Calculated properties

At the r2SCAN+D3 level, α-VIr (#65) shows a volume of the unit cell of 107.1 Å³ and a number of formula units Z of 4.
At the r2SCAN meta-GGA level, Ni2CuAl (P4/mmm) shows a cell volume V of 44.80 Å³ and a number of formula units Z of 1.
According to SevenNet-l3i5 (machine-learned potential), AuNi2Sn (#187) has a unit-cell volume (Z = 1) of 67.57 Å³.
At the SevenNet-l3i5 (machine-learned potential) level, Ni7Al (#139) shows a unit-cell volume (Z = 2) of 175.8 Å³.
According to PET-OMat-S (machine-learned potential), Cr5Al (#123) has a unit cell volume of 74.96 Å³ and a number of atoms in the cell of 6.
According to PET-MAD-S 1.6 (machine-learned potential), Ba3GeAlSn2 (#44) has a unit-cell volume (Z = 2) of 490.3 Å³ and a volume per atom of 35.02 Å³.
At the r2SCAN meta-GGA level, SrFeF6 (#148) (remark: doubtful: two programs disagree under PBEsol) shows a unit cell volume (hexagonal axes) of 350.6 Å³ and a number of atoms in the cell of 24.
At the r2SCAN meta-GGA level, Mg6FeS6O2 (#139) shows a volume of the unit cell of 495.8 Å³ and a number of formula units Z of 2.
According to r2SCAN meta-GGA, LiNi2OsO6 (#31) has a volume of the conventional unit cell of 199.8 Å³ and a number of formula units Z of 2.
According to HSEsol, RaAl2Se4 (I422) has a unit-cell volume (Z = 2) of 410.1 Å³.
According to vdW-DF-cx, chrysoberyl (beryllium aluminum oxide) has a volume of the unit cell of 231.0 Å³ and a number of formula units Z of 4.
At the r2SCAN meta-GGA level, CoPd7Ga4 (#11) shows a unit cell volume (24 atoms) of 344.6 Å³ and a volume per atom of 14.36 Å³.
At the DFT (PBEsol) level, LiScSi2O6 (#15) shows a conventional cell volume of 441.7 Å³, a number of atoms in the cell of 40 and a volume per atom of 11.04 Å³.
According to WC, In2Al3P4Sb (#44) has a conventional cell volume of 477.9 Å³ and a number of formula units Z of 2.
At the RPBE level, AgAu5AlSn (R3m) shows a conventional cell volume (hexagonal axes, Z = 3) of 464.8 Å³ and a volume per atom of 19.37 Å³.
At the PET-OMat-S+D3(BJ) (machine-learned potential) level, Ga2IClBr4 (#1) shows a unit-cell volume (8 atoms) of 230.4 Å³.